Simulation summary

Q: What does r2SCAN meta-GGA give for the Rb-In-Pb compound Rb₅InPb₈ (No. 166)?
A: The 4p orbital population per Rb atom (occupied states) is 6.0, the rubidium 4p band centre (filled states only, valence band top at zero) is -12.81 eV, the 5s orbital population per In atom (occupied states) is 1.2, the indium 5s band centre (filled states only, valence band top at zero) is -5.26 eV, the 5p orbital population per In atom (occupied states) is 1.9 and the indium 5p band centre (filled states only, valence band top at zero) is -3.21 eV.

Q: What does r2SCAN with HSE06 band edges give for substitutional aluminum on the hafnium site in potassium hafnium hydride K₂HfH₆ (No. 189) (in equilibrium with the phases into which the crystal would decompose)?
A: The formation energy in the +3 charge state with the Fermi level at the valence band maximum is -1.13 eV, the formation energy in the +2 charge state with the Fermi level at the valence band maximum is 0.70 eV, the formation energy in the +1 charge state with the Fermi level at the valence band maximum is 0.70 eV, the formation energy in the 0 charge state with the Fermi level at the valence band maximum is 4.26 eV and the formation energy in the -1 charge state with the Fermi level at the valence band maximum is 6.87 eV.